Calculated properties

Formula  Theory  Remark  ion-relaxed inverse interfacial capacitance Ci⁻¹ [m²/F]  Additional equivalent oxide thickness (EOT) including ionic relaxation [Å]
tetragonal ZrO2 (100) (distorted by relaxation) on rutile IrO2 (100)  r2SCAN+rVV10  it rests on a soft mode; an idealized interface; this method failed its lab check  1.3  0.4